Calculated properties

At the HSE06 level, cubic MgAgP(110) surface (#216) (6.4 Å film) shows an E_vac − E_CBM of 3.94 eV.

According to r2SCAN, monoclinic K2Er4Cu4S9 (#12) (remark: 4f levels left out) has an energy above hull (E_hull) of 0.0 meV per atom and a mass density of 5.43 g/cm3.

According to r2SCAN+rVV10, rhombohedral CaSb2Te4 (#166) has a per-axis rms displacement of Ca atoms from equilibrium at 0 K of 0.054 Å, a per-axis rms displacement of Sb atoms from equilibrium at 0 K of 0.044 Å and a per-axis rms displacement of Te atoms from equilibrium at 0 K of 0.041 Å.

At the r2SCAN+rVV10 level, the 2D heterostructure MoxW1−xSe2 (x = 0.25)/MoS2 shows an adhesion energy of 17.62 meV/Å^2, a van der Waals gap of 3.483 Å and an interface dipole energy of -0.051 eV.

According to r2SCAN, tetragonal RhSbO4 (#109) has a nonpolar reference energy per atom above the polar state of 459 meV per atom.

According to dielectric-dependent PBE0, a-Ta0.7Ho0.3O2.2 on a GaN substrate (remark: a learned potential made the glass; 4f levels left out) has a theoretical dielectric film band gap (Eg) of 5.766 eV.

At the r2SCAN+rVV10 level, trigonal BaSn2S2 (#164) shows a rigidity modulus of 15 GPa and a Young modulus of 40 GPa.

According to r2SCAN, TaPd5Ag2 (I4/mmm) has a rigidity modulus of 59.3 GPa, a Young modulus of 159 GPa, a Poisson ratio (ν) of 0.34, a mass density of 12.3 g/cm3, a hydrostatic bulk modulus of 165 GPa and an elastic anisotropy index Aᵁ of 0.39.

At the r2SCAN level, monoclinic Nb6C5 (#12) shows a lowest optical phonon frequency at Γ (imaginary shown as negative) of 159.5 cm-1.

At the HSE06 level, tetragonal GeTe2 (#122) shows a theoretical lowest direct bandgap of 1.60 eV, a theoretical band gap with SOC of 0.58 eV and a theoretical lowest direct energy gap with spin–orbit effects of 1.26 eV. Experiment gives GeTe2 (amorphous) an optical gap of 0.85 eV (film, as-deposited, 100 nm thick, Tauc plot).

According to r2SCAN, ZrRu3B2 (P6/mmm) has a bulk modulus B0 of 267 GPa.

At the r2SCAN with HSE06 band edges level, N on S's site in BaAuSF (Cmme) (in the growth that favours it most) shows a midgap formation energy of 3.68 eV.